According to DFT-HSE06, Lu on Hf's site next to Si on Hf's site in monoclinic HfO2 (P21/c) (remark: some electrons of Lu_Hf–Si_Hf(-3) may be the host's own) has a total magnetization for charge state q = -3 of 0 μB.

At the DFT-HSE06 level, a pair made of a vacant In site and Se replacing P (VIn–SeP) in zincblende InP (remark: Se_P–v_In(+1) can rearrange into a lower defect; Se_P–v_In can rearrange into a lower defect; another spin is within 0.1 eV) shows a total magnetization for charge state q = +1 of 1 μB.

According to DFT-HSE06, Al on Si's site next to B on C's site in 3C-SiC (F-43m) has a total magnetization for charge state q = 0 of 0 μB, a total magnetization for charge state q = -1 of 1 μB and a total magnetization for charge state q = -2 of 0 μB.